The (100) surface of L12 TiIr3 (Pm-3m) (ending in TiIr over 2 Ir and, on the other side, ending in 2 Ir over TiIr) was studied in r2SCAN, where its mean surface energy equals 3.28 J/m² and its mean tensile surface stress averaged over directions equals 2.8 N/m.

Within r2SCAN, Ag5 Ca1 (P6/mmm) is found to have a phonon-limited resistivity at 300 K of 6.9 μΩ cm.

Within MACE-MPA-0 (machine-learned potential), InSn (P4/mmm) (at 1 GPa) (remark: doubtful: it relaxed to a cell whose proportions differ from the given one's by over 8%) is found to have a lowest optical phonon at the zone centre (negative if imaginary) of 34.08 cm⁻¹.

Within r²SCAN+U+rVV10, Br6 Co1 Tl4 (Cc) is found to have a nearest neighbours (Co–Br) of 2.38 Å and a nearest neighbours (Tl–Br) of 3.10 Å.

Within r2SCAN, MgPd4In (Cmmm) (remark: metallic, and in good metals electrons carry most of the heat) is found to have a bulk over shear modulus of 3.96, a longitudinal sound speed of 4.34 km/s, a transverse sound speed of 1.89 km/s, a mean sound speed of 2.13 km/s, a Debye temperature of 252 K and a minimum lattice thermal conductivity of 0.71 W/(m K).

BaRh(SO4)2 (P-1) was studied in r2SCAN, where its field gradient Vzz (Ba) equals -16.6 ×10²¹ V/m², its field gradient's asymmetry (Ba) equals 0.56, its quadrupole coupling size (Ba) equals 94.9 MHz, its highest NQR line (Ba) equals 49.9 MHz, its field gradient Vzz (Rh) equals -6.98 ×10²¹ V/m² and its field gradient's asymmetry (Rh) equals 0.32.

Al2 In1 P3 (P3m1) (pressure: 2 GPa) was studied in mBJ+SOC, where its calculated band gap equals 1.89 eV.

Au3 Cu1 Fe1 (C2/c) was studied in PBEsol, where its density of states within about 0.2 eV of the Fermi level equals 0.597 states/eV per atom, its spin polarisation near the Fermi level equals -49.58 % and its largest spin moment on one atom equals 3.072 μB.

Ca1 O6 Sn1 Ti2 (I4mm) was studied in r2SCAN, where its volume equals 12.8 Å³/atom.

Cs4Br3Cl (Cmmm) was studied in r²SCAN+rVV10 shifted to the HSE06 gap, where its onset of direct absorption at 1 per μm equals 5.68 eV, its calculated onset above band gap equals 0.03 eV, its onset of direct absorption at 10 per μm equals 6.19 eV, its direct absorption at 589 nm equals 0.00 per μm and its efficiency of an ideal solar cell 0.5 μm thick by direct absorption equals 0.0 %.

Within HSE06+D3, MgS (F-43m) is found to have a calculated least direct gap of 4.73 eV, a density of 2.14 g/cm³ and an energy above competing phases of 116 meV/atom. Experimentally, MgS (cubic, Fm-3m) has a density of 2.68 g/cm³ (298 K).

Within r2SCAN, Fe3 Ge1 N1 (Cmcm) is found to have a formation energy of 0.01 eV/atom.